First-principles data

Calculations on NbVB2C [R3m] with GGA-PBEsol yield a unit cell volume (hexagonal axes) of 135.2 Å³ and a number of atoms in the cell of 15. With r2SCAN+rVV10, we obtain for NiScSe [P4/nmm] a cell volume V (6 atoms) of 105.1 Å³. With r2SCAN+U+rVV10, we obtain for cobalt orthotitanate [P4_122] a cell volume of 301.0 Å³ and a number of formula units Z of 4. With r2SCAN+rVV10, we obtain for Ge4SSe3 [Pm] a conventional cell volume of 184.4 Å³, a number of atoms in the cell of 8 and a volume per atom of 23.05 Å³. With r²SCAN, we obtain for ZnNi6V [P4/mmm] a unit cell volume (8 atoms) of 87.04 Å³. Calculations on strontium aluminum niobate [Fm-3m] with PET-OMat-S (machine-learned potential) yield a unit-cell volume (Z = 4) of 489.6 Å³. With GGA-PBEsol, we obtain for Co2NiSn3 [C2/m] a conventional cell volume (Z = 2) of 190.1 Å³. With MACE-MPA-0 (machine-learned potential), we obtain for WZrN2 [P-6m2] a volume of the unit cell of 44.23 Å³ and a number of formula units Z of 1. Calculations on ThCr2Si2-type Co2SrSi2 with r²SCAN yield a cell volume V of 165.3 Å³, a number of atoms in the cell of 10 and a volume per atom of 16.53 Å³. With GGA-PBE, we obtain for ZrC2O6 [C222] a cell volume V (Z = 2) of 227.9 Å³. Calculations on Na2CsPO4 [I-42m] with r²SCAN yield a cell volume of 251.9 Å³ and a number of atoms in the cell of 16. Calculations on NiCaO2 [P4/mmm] with SevenNet-0 (machine-learned potential) yield a conventional cell volume (4 atoms) of 49.18 Å³. Calculations on Ga2AsCl [Pmn2_1] with LDA yield a volume of the unit cell of 163.1 Å³ and a number of formula units Z of 2. Calculations on Cu4ReTe3Se [Cm] with MACE-MPA-0 (machine-learned potential) yield a volume of the conventional unit cell (18 atoms) of 405.2 Å³. With rev-vdW-DF2, we obtain for AlSbSe [Cm] a unit cell volume of 354.5 Å³ and a number of atoms in the cell of 12. Calculations on HfIn2SiO7 [Cm] with GGA-PBEsol yield a volume of the unit cell (22 atoms) of 297.5 Å³. With SevenNet-l3i5 (machine-learned potential), we obtain for Al7Ni3Co4 [P3m1] a cell volume V of 181.3 Å³ and a number of atoms in the cell of 14. With LDA, we obtain for α-silver gallium oxide a conventional cell volume (hexagonal axes, 12 atoms) of 140.5 Å³. With r2SCAN+rVV10, we obtain for CuFr2AsCl6 [Fm-3m] a unit cell volume (Z = 4) of 1044 Å³. With r²SCAN, we obtain for V4Rb2O9 [C2/m] a unit-cell volume of 495.6 Å³ and a number of atoms in the cell of 30. With r²SCAN, we obtain for SnAu6In2Sb [Pmm2] a volume of the unit cell (10 atoms) of 214.4 Å³ and a volume per atom of 21.44 Å³. With GFN1-xTB (tight binding), we obtain for WZ aluminum arsenide a cell volume (Z = 2) of 86.76 Å³ and a volume per atom of 21.69 Å³. With r2SCAN+rVV10, we obtain for NaHgAs [I4/mmm] a cell volume V of 801.1 Å³, a number of formula units Z of 8 and a volume per atom of 33.38 Å³. Calculations on KHICl [Pm] with r2SCAN+rVV10 yield a unit cell volume of 140.6 Å³ and a number of atoms in the cell of 4. Calculations on ZnCoSn2S4 [P4/mmm] with PET-OMat-S (machine-learned potential) yield a volume of the unit cell of 197.1 Å³ and a number of formula units Z of 1. Calculations on tetragonal strontium nickel tungstate with GGA-PBE yield a unit cell volume (Z = 2) of 251.5 Å³. Calculations on PdLaGeN [P4/nmm] with PET-OMat-S (machine-learned potential) yield a conventional cell volume of 142.2 Å³ and a number of atoms in the cell of 8. With GGA-PBE, we obtain for Be2NaGe2 [P4/nmm] a conventional cell volume of 157.2 Å³, a number of atoms in the cell of 10 and a volume per atom of 15.72 Å³. With PBE+D3, we obtain for Cd2STe [R3m] a conventional cell volume (hexagonal axes) of 353.7 Å³ and a number of formula units Z of 3. With r2SCAN+rVV10, we obtain for NpNaCl4 [Imma] a cell volume V of 736.3 Å³ and a number of atoms in the cell of 24. Calculations on Mo3VGe4Si4 [Imm2] with MACE-MPA-0 (machine-learned potential) yield a unit-cell volume of 340.2 Å³ and a number of atoms in the cell of 24. Calculations on AlTl2MgCa [F222] with GGA-PBEsol yield a cell volume (20 atoms) of 502.6 Å³.